Calculated properties

With r2SCAN+rVV10, we obtain for ordered HgI₀.₅Br₀.₅ (I4mm, No. 107) a hull distance of 4 meV/atom, an E_coh of 1.49 eV per atom, a mass density of 7.74 g/cm^3 and a ΔE_f with SOC of -0.380 eV per atom.

Calculations on HgAl2Se3 (C2/m) with r2SCAN+rVV10 yield a hull distance of 106 meV/atom, an E_coh of 3.45 eV per atom, a mass density of 5.10 g/cm^3 and a ΔE_f with SOC of -0.717 eV per atom.

With r²SCAN, we obtain for CoFeGaHf (F4̄3m, No. 216) a hull distance of 143 meV/atom, an E_coh of 4.92 eV per atom, a mass density of 10.91 g/cm^3 and a ΔE_f with SOC of -0.274 eV per atom.

Calculations on Ge₂Rb₂Se₅ (C2/c, No. 15) with r2SCAN+rVV10 yield a hull distance of 0.0 meV/atom, an E_coh of 3.40 eV per atom and a mass density of 4.09 g/cm^3. As measured, Ge2Rb2Se5 (phase not stated) has a density of 4.04 g/cm³ (calculated from X-ray cell).

With r2SCAN+U, we obtain for F₆FeRbSb (P1, No. 1) a hull distance of 84 meV/atom, a mass density of 4.09 g/cm^3 and a ΔE_f with SOC of -2.591 eV per atom.

Calculations on cadmium oxide (CdO) (Pm3̄n, No. 223) with r²SCAN yield a hull distance of 167 meV/atom, an E_coh of 3.05 eV per atom and a mass density of 5.33 g/cm^3. Experiment gives CdO (cubic, Fm-3m) a density of 8.15 g/cm³ (298 K). Experiment gives CdO (rocksalt, Fm-3m) a cohesive energy of 3.2 eV per atom.

Calculations on Ba₃BeN₂O (P4/mmm, No. 123) with r²SCAN yield a hull distance of 32 meV/atom, an E_coh of 4.58 eV per atom and a mass density of 5.33 g/cm^3.

Calculations on C₁₅H₁₂BrNO₂S (P1̄, No. 2) with r2SCAN+rVV10 yield a hull distance of 233 meV/atom, an E_coh of 5.08 eV per atom and a mass density of 1.73 g/cm^3.

Calculations on HLi₃MnO₈P₂ (P2₁, No. 4) with r2SCAN+U yield a hull distance of 34 meV/atom and a mass density of 2.92 g/cm^3.

Calculations on NaBaTbBr6 (P-31c) with r2SCAN+rVV10 (remark: 4f levels left out) yield a hull distance of 46 meV/atom and a mass density of 4.16 g/cm^3.

Calculations on C₁₀H₇ClO (Pna2₁, No. 33) with r2SCAN+rVV10 yield a hull distance of 195 meV/atom, an E_coh of 5.26 eV per atom and a mass density of 1.56 g/cm^3.

Calculations on N₅Np₂Sr₂ (Ima2, No. 46) with r²SCAN yield a hull distance of 0.0 meV/atom, an E_coh of 5.33 eV per atom, a mass density of 8.00 g/cm^3 and a ΔE_f with SOC of -1.338 eV per atom.